Simulation summary

CCr2Rh2 (R-3m) / r²SCAN (remark: metallic, and in good metals electrons carry most of the heat) / bulk/shear modulus ratio: 1.62 / longitudinal sound velocity: 6.72 km s⁻¹ / speed of sound (transverse waves): 3.92 km s⁻¹ / mean acoustic wave velocity: 4.34 km s⁻¹ / Debye temperature: 576 K / minimum lattice contribution to the thermal conductivity: 1.6 W/(m K)
MgRh4Sc2Y (R-3m) / r²SCAN (remark: metallic, and in good metals electrons carry most of the heat) / bulk/shear modulus ratio: 2.44 / longitudinal sound velocity: 5.24 km s⁻¹ / speed of sound (transverse waves): 2.70 km s⁻¹ / mean acoustic wave velocity: 3.02 km s⁻¹ / Debye temperature: 351 K / minimum lattice contribution to the thermal conductivity: 0.90 W/(m K)